{"formula": "Er3InN", "sg": "No. 221", "xc": "DFT (r2SCAN)", "unit-cell volume (Z = 1) [Å³]": 105.9}
{"formula": "LaScTa2O8", "sg": "No. 8", "xc": "MACE-MPA-0+D3(BJ) (machine-learned potential)", "unit-cell volume (Z = 2) [Å³]": 323.4}
{"formula": "TiCrAs2", "sg": "Pmc21", "xc": "DFT (r2SCAN)", "remark": "doubtful", "unit-cell volume (8 atoms) [Å³]": 139.0}
{"formula": "SrMoO4", "sg": "I41/amd", "xc": "DFT (r2SCAN)", "unit-cell volume [Å³]": 403.8, "number of formula units Z": 4}
{"formula": "palladium ditelluride (PdTe2)", "sg": "No. 194", "xc": "rev-vdW-DF2", "unit-cell volume (Z = 2) [Å³]": 154.2}
{"formula": "SiC", "sg": "P3m1", "xc": "Tersoff (force field)", "unit-cell volume [Å³]": 63.28, "number of formula units Z": 3}
{"formula": "ZrTaSi2", "sg": "No. 6", "xc": "DFT (PBEsol)", "unit-cell volume [Å³]": 257.2, "number of atoms in the cell": 16}
{"formula": "half-Heusler HfPtGe", "xc": "PET-OMAD-S (machine-learned potential)", "unit-cell volume [Å³]": 227.6, "number of formula units Z": 4, "volume per atom [Å³]": 18.97}
{"formula": "TaSn3Te4S2Se2", "sg": "No. 6", "xc": "rev-vdW-DF2", "unit-cell volume [Å³]": 338.5, "number of atoms in the cell": 12}
{"formula": "Zr26PtP27", "sg": "No. 225", "xc": "DFT (r2SCAN)", "unit-cell volume (Z = 4) [Å³]": 3990}
{"formula": "Sc4NbC4I", "sg": "R-3m", "xc": "DFT (r2SCAN)", "unit-cell volume (hexagonal axes, Z = 3) [Å³]": 440.4, "volume per atom [Å³]": 14.68}
{"formula": "Zr2Co2FeNi", "sg": "C2/m", "xc": "DFT (PBEsol)", "unit-cell volume (12 atoms) [Å³]": 161.0}
{"formula": "Bi8Se3S", "sg": "No. 156", "xc": "PBE+D3(BJ)", "unit-cell volume [Å³]": 357.4, "number of atoms in the cell": 12}
{"formula": "Hf6Zr2C", "sg": "P21/m", "xc": "DFT (r2SCAN)", "unit-cell volume [Å³]": 1483, "number of formula units Z": 8}
{"formula": "CuAl3O6", "sg": "No. 148", "xc": "DFT (r2SCAN)", "unit-cell volume (hexagonal axes, 60 atoms) [Å³]": 525.0}
{"formula": "ZrPdZn", "sg": "No. 194", "xc": "DFT (r2SCAN)", "unit-cell volume [Å³]": 99.72, "number of formula units Z": 2}